First-principles data

r²SCAN run on BaCa2Mg2 (P4/mbm) finished: mean Bader basin volume V_Bader of Ba = 37.1 Å³, mean Bader basin volume V_Bader of Ca = 20.2 Å³, mean Bader basin volume V_Bader of Mg = 52.5 Å³
r²SCAN run on V2Cr4Al3C3 (C2/c) finished: mean Bader basin volume V_Bader of V = 10.1 Å³, mean Bader basin volume V_Bader of Cr = 11.2 Å³, mean Bader basin volume V_Bader of Al = 14.5 Å³, mean Bader basin volume V_Bader of C = 9.7 Å³
r²SCAN run on Ce2VO2Se2 (C2/m) finished: mean Bader basin volume V_Bader of Ce = 19.4 Å³, mean Bader basin volume V_Bader of V = 11.3 Å³, mean Bader basin volume V_Bader of O = 12.5 Å³, mean Bader basin volume V_Bader of Se = 30.7 Å³
r²SCAN run on BaRhIn (Pnma) finished: mean Bader basin volume V_Bader of Ba = 26.2 Å³, mean Bader basin volume V_Bader of Rh = 27.1 Å³, mean Bader basin volume V_Bader of In = 24.1 Å³
r²SCAN+rVV10 run on Cu(O2)F3 (P2/m) finished: mean Bader basin volume V_Bader of Cu = 7.2 Å³, mean Bader basin volume V_Bader of O = 12.9 Å³, mean Bader basin volume V_Bader of F = 13.0 Å³
r²SCAN+rVV10 run on K3Pu3SnS8 (R-3m) finished: mean Bader basin volume V_Bader of K = 21.5 Å³, mean Bader basin volume V_Bader of Pu = 20.5 Å³, mean Bader basin volume V_Bader of Sn = 16.2 Å³, mean Bader basin volume V_Bader of S = 32.8 Å³
r²SCAN+U run on K2TlFeF6 (P21/c) finished: mean Bader basin volume V_Bader of K = 19.7 Å³, mean Bader basin volume V_Bader of Tl = 29.2 Å³, mean Bader basin volume V_Bader of Fe = 7.3 Å³, mean Bader basin volume V_Bader of F = 16.2 Å³
r²SCAN run on La2Mg3Ga2 (C2/m) finished: mean Bader basin volume V_Bader of La = 26.8 Å³, mean Bader basin volume V_Bader of Mg = 15.6 Å³, mean Bader basin volume V_Bader of Ga = 39.1 Å³
r²SCAN run on Al2Sn(BO3)2F2 (I4_1/amd) finished: mean Bader basin volume V_Bader of Al = 3.1 Å³, mean Bader basin volume V_Bader of Sn = 29.6 Å³, mean Bader basin volume V_Bader of B = 1.6 Å³, mean Bader basin volume V_Bader of O = 14.5 Å³, mean Bader basin volume V_Bader of F = 14.4 Å³
r²SCAN run on Nb3Ru5B2 (P4/mbm) finished: mean Bader basin volume V_Bader of Nb = 12.8 Å³, mean Bader basin volume V_Bader of Ru = 15.9 Å³, mean Bader basin volume V_Bader of B = 7.3 Å³
r²SCAN run on Na3OBr (Pm-3m) finished: mean Bader basin volume V_Bader of Na = 9.4 Å³, mean Bader basin volume V_Bader of O = 21.8 Å³, mean Bader basin volume V_Bader of Br = 43.1 Å³
r²SCAN+rVV10 run on Cs2GeOS2 (C2/m) finished: mean Bader basin volume V_Bader of Cs = 38.7 Å³, mean Bader basin volume V_Bader of Ge = 11.4 Å³, mean Bader basin volume V_Bader of O = 19.1 Å³, mean Bader basin volume V_Bader of S = 37.1 Å³
r²SCAN run on Mn5Rh6Sb (Immm) finished: mean Bader basin volume V_Bader of Mn = 10.6 Å³, mean Bader basin volume V_Bader of Rh = 17.4 Å³, mean Bader basin volume V_Bader of Sb = 15.8 Å³
r²SCAN+rVV10 run on Nd4Sb3 (I-43d) finished: mean Bader basin volume V_Bader of Nd = 23.1 Å³, mean Bader basin volume V_Bader of Sb = 39.8 Å³
r²SCAN run on Ba2Ag3Zn2 (Cmcm) finished: mean Bader basin volume V_Bader of Ba = 28.2 Å³, mean Bader basin volume V_Bader of Ag = 28.9 Å³, mean Bader basin volume V_Bader of Zn = 21.5 Å³
r²SCAN run on IrSe2 (Pnma) finished: mean Bader basin volume V_Bader of Ir = 17.6 Å³, mean Bader basin volume V_Bader of Se = 21.0 Å³